DFT results

CoNi₂Sn₄ (C2/m, No. 12) | r²SCAN | intraband plasma frequency: 4.62 eV | Fermi-surface rms average of vF: 5.33 ×10⁵ m/s | bulk resistivity × electron mean free path: 13.0 ×10⁻¹⁶ Ω m² | minimum plasma frequency: 3.14 eV | plasma frequency along the direction where it is highest: 5.75 eV | ρλ product along the best axis: 8.84 ×10⁻¹⁶ Ω m²
TlAgSe (Pnma), electrons | HSE06 + spin-orbit coupling | peak thermoelectric power factor per relaxation time at 300 K: 11 ×10¹⁰ W/(m K² s) | peak thermoelectric power factor per relaxation time at 600 K: 34 ×10¹⁰ W/(m K² s) | peak thermoelectric power factor per relaxation time at 900 K: 61 ×10¹⁰ W/(m K² s)
ordered MgHf₀.₅Zr₀.₅Rh₂ (P4/mmm, No. 123) | PET-MAD-S 1.6 (machine-learned potential) | frequency of the lowest Γ-point optical mode (negative values denote imaginary frequencies): 122.0 1/cm
ordered Rb₀.₂₅Li₀.₇₅US₃ (Im3̄, No. 204) | r²SCAN shifted to the HSE06 gap | long-wavelength limit of the optical refractive index n∞: 2.66 | ion-clamped dielectric constant: 7.07 | index of refraction at 589 nm: 3.06 | E_onset (direct absorption, α = 1/μm): 2.52 eV | calculated optical absorption onset relative to Eg: 0.31 eV | E_onset (direct absorption, α = 10/μm): 2.57 eV
Zr2NiGeSi (C2/m) | r²SCAN | Zr 4d PDOS per atom integrated over occupied states: 3.2 | Zr 4d-band center vs. EF (occupied states): -2.31 eV | Ni 3d PDOS per atom integrated over occupied states: 8.9 | Ni 3d-band center vs. EF (occupied states): -2.44 eV | Ge 4s PDOS per atom integrated over occupied states: 1.3 | Ge 4s-band center vs. EF (occupied states): -9.38 eV
ordered MgHf₀.₅Zr₁.₅In₃ (I4mm, No. 107) | r²SCAN | formation energy per atom: -0.28 eV atom⁻¹
Cu₂CdGeSe₄ (Pmn2₁, No. 31) | GW (G0W0 from HSE06) | VBM quasiparticle weight Z: 0.75 | CBM quasiparticle weight Z: 0.79
Cs6NbP4 (P63mc) | r²SCAN+rVV10 | closest Nb–P contact distance: 2.38 Å | closest Cs–P contact distance: 3.51 Å
Zn₃BeS₄ (Pmn2₁, No. 31) | r²SCAN | modulus of elasticity in shear: 42 GPa | Young's modulus E: 107 GPa
YAgTe₂O₈ (I4̄, No. 82) | r²SCAN | ratio of bulk to shear moduli (K/G): 3.03 | longitudinal wave velocity: 4.85 km/s | sound velocity vT (shear mode): 2.32 km/s | average acoustic velocity: 2.61 km/s | TD: 329 K | minimum lattice thermal conductivity: 0.95 W m⁻¹ K⁻¹
Y₂TeSeF₂ (C2/m, No. 12), -0.5% biaxial strain parallel to (010) | r²SCAN | frequency of the lowest Γ-point optical mode (negative values denote imaginary frequencies): 31.80 1/cm | ⟨ε∞⟩: 5.766 | long-wavelength index of refraction (isotropic average): 2.401
Fr₅AuO₂Te (P4/mmm, No. 123) | r²SCAN+rVV10 | average QTAIM charge of Fr: 0.77 e | average QTAIM charge of Au: 0.06 e | average QTAIM charge of O: -1.25 e | average QTAIM charge of Te: -1.42 e
TlSbP₂S₆ (P2₁, No. 4), vacant Sb site (Va_Sb), Δμ at the growth limit of lowest defect ΔHf | r²SCAN+rVV10 with HSE06 band edges | ΔEf(q = +3) with the Fermi energy at the VBM: 1.19 eV | ΔEf(q = +1) with the Fermi energy at the VBM: 1.30 eV | ΔEf(q = -1) with the Fermi energy at the VBM: 2.58 eV | ΔEf(q = -3) with the Fermi energy at the VBM: 4.36 eV | ΔEf(q = -4) with the Fermi energy at the VBM: 6.88 eV | ΔEf(q = -5) with the Fermi energy at the VBM: 9.61 eV
CsF (Fm3̄m, No. 225), cell parameters taken from TlF | SCAN | hole effective mass mh* harmonically averaged over directions: 1.299 m₀
Tl₂Cr₂USe₆ (C2/m, No. 12) | r²SCAN+rVV10 | average QTAIM charge of Tl: 0.59 e | average QTAIM charge of Cr: 1.24 e | average QTAIM charge of U: 1.95 e | average QTAIM charge of Se: -0.94 e
WMo3S8 (P-6m2) | r²SCAN+rVV10 | distance to the convex hull: 0.0 meV per atom | crystal binding energy relative to isolated atoms: 5.22 eV atom⁻¹ | mass density: 5.57 g/cm³ | formation energy with SOC: -0.965 eV atom⁻¹